When Ge₃W₅ in No. 140 is calculated with r²SCAN, the shear modulus G is 97 GPa and the Young modulus is 259 GPa.
We ran r²SCAN on GaGeTi in No. 63 and found that its shear modulus G is 78.2 GPa, its Young modulus is 192 GPa, its negative ratio of transverse to axial strain is 0.23, its calculated density is 6.66 g/cc, its bulk modulus B is 113 GPa and its universal anisotropy is 0.48.
When Sc4Ni2RhCu in R-3m is calculated with r²SCAN, the shear modulus G is 52.0 GPa, the Young modulus is 136 GPa, the negative ratio of transverse to axial strain is 0.31, the calculated density is 5.94 g/cc, the bulk modulus B is 117 GPa and the universal anisotropy is 0.00.
When BCuNY in No. 129 is calculated with r²SCAN, the shear modulus G is 103 GPa, the Young modulus is 257 GPa, the negative ratio of transverse to axial strain is 0.25, the calculated density is 6.25 g/cc, the bulk modulus B is 170 GPa and the universal anisotropy is 0.37.
We ran r2SCAN+rVV10 on Li3Ti3VPt4In4 in R3m and found that its shear modulus G is 62 GPa and its Young modulus is 161 GPa.
When GaRuSrZn₂ in No. 123 is calculated with r²SCAN, the shear modulus G is 27.0 GPa, the Young modulus is 72.7 GPa, the negative ratio of transverse to axial strain is 0.34, the calculated density is 5.88 g/cc, the bulk modulus B is 77.2 GPa and the universal anisotropy is 14.
When F₂N₂Ra₃Sr in No. 8 is calculated with r²SCAN, the shear modulus G is 19 GPa and the Young modulus is 50 GPa.
When La₅Zn₃ in No. 123 is calculated with r²SCAN, the shear modulus G is 23.8 GPa, the Young modulus is 58.8 GPa, the negative ratio of transverse to axial strain is 0.24, the calculated density is 6.31 g/cc, the bulk modulus B is 37.0 GPa and the universal anisotropy is 0.54.
We ran r²SCAN on KNaGdTaO5 in P4/nmm and found that its shear modulus G is 42.6 GPa, its Young modulus is 110 GPa, its negative ratio of transverse to axial strain is 0.29, its calculated density is 6.05 g/cc, its bulk modulus B is 84.7 GPa and its universal anisotropy is 0.78.
When Tb3Tl5 in Cmcm is calculated with r²SCAN, the shear modulus G is 24.6 GPa, the Young modulus is 65.1 GPa, the negative ratio of transverse to axial strain is 0.32, the calculated density is 11.7 g/cc, the bulk modulus B is 61.7 GPa and the universal anisotropy is 0.26.
When Ni₅Si in No. 65 is calculated with r2SCAN+rVV10, the shear modulus G is 102 GPa and the Young modulus is 268 GPa.
When HgMgP₄Si₂ in No. 82 is calculated with r²SCAN, the shear modulus G is 41.4 GPa, the Young modulus is 106 GPa, the negative ratio of transverse to axial strain is 0.28, the calculated density is 4.01 g/cc, the bulk modulus B is 82.1 GPa and the universal anisotropy is 0.70.